{"compound": "ordered Ba0.5Sr1.5NpN3", "space_group": "C2/m, #12", "method": "r2SCAN shifted to the HSE06 gap", "theoretical onset energy in excess of the band gap Eg [eV]": 0.03, "direct optical absorption coefficient α at λ = 589 nm [per μm]": 5.2, "ideal solar cell efficiency for a 0.5 μm thick absorber with direct absorption only [%]": 28.3}
{"compound": "P2 Pd2 Sr1", "space_group": "I4/mmm, #139", "method": "DFT (r2SCAN)", "average linear thermal expansivity at T = 300 K [10⁻⁶/K]": 18.6, "mean linear CTE at 300 K (full QHA) [10⁻⁶/K]": 22.0, "electronic part of the thermal expansion [10⁻⁶/K]": 0.1, "Gruneisen constant at 300 K": 2.73, "(∂P/∂T)_V at 300 K [MPa/K]": 6.1, "relative volume increase due to zero-point motion [% of volume]": 0.60}
{"compound": "Cr1 Hf1 P1 (001) surface", "space_group": "Pnma, #62", "system": "thickness t = 3.7 Å", "method": "DFT (PBEsol)", "electronic density of states near the Fermi level (within about 0.2 eV) [states/eV per atom]": 0.887, "spin polarization around the Fermi energy [%]": -6.33, "maximum local spin moment [μB]": 0.369}
{"compound": "Al2 O4 Pb1", "space_group": "Ama2, #40", "method": "DFT (r2SCAN)", "modulus of rigidity (G) [GPa]": 41, "elastic modulus (E) [GPa]": 105}
{"compound": "pentamolybdenum trisilicide (100)/zirconium ditelluride (0001)", "method": "r2SCAN+rVV10", "work of separation [J m⁻²]": 1.34, "shortest interfacial contact distance [angstrom]": 2.67, "work function difference (Mo5Si3 minus ZrTe2) [eV]": -0.75}
{"compound": "Mg3Zr5", "space_group": "Pmm2", "method": "DFT (r2SCAN)", "interband ε2 at 3 eV": 13, "interband ε2 at 5 eV": 5.3}
{"compound": "C2 Sc3", "space_group": "P-3m1, #164", "method": "r2SCAN+rVV10", "electronic density of states near the Fermi level (within about 0.2 eV) [states/eV per atom]": 0.358}
{"compound": "Gd2HfO5", "space_group": "C2/c", "system": "at 300 K", "method": "DFT (r2SCAN)", "50% thermal conductivity accumulation frequency at 100 nm grain size [1/cm]": 74, "90% thermal conductivity accumulation frequency at 100 nm grain size [1/cm]": 278}
{"compound": "Fe3N3H2", "space_group": "P1", "method": "DFT (r2SCAN)", "ΔHf [eV atom⁻¹]": -0.09}
{"compound": "In1 Mo1 N2", "space_group": "P42/mmc, #131", "method": "DFT (r2SCAN)", "remark": "the magnetic order is undecided", "maximum on-site magnetic moment [μB]": 0.14, "saturation magnetisation μ_0M_s [T]": 0.04, "Fermi-level spin polarization magnitude [%]": 6, "energy of the lowest non-ferromagnetic order relative to the ferromagnetic state [meV per magnetic atom]": 4}
{"compound": "B2 O3 Pb1 S3 Zr1", "space_group": "P1, #1", "method": "TASK", "remark": "doubtful", "harmonic average of the effective mass of holes over crystal directions [mₑ]": 2.725}
{"compound": "Au3 Bi1 Ca2", "space_group": "P6/mmm, #191", "method": "DFT (r2SCAN)", "luminous transmittance T_lum for a 10 nm thin film [%]": 44, "bandwidth of hyperbolic dispersion [eV]": 0.00, "average interband contribution to Im(ε) in the 800–2500 nm range": 20}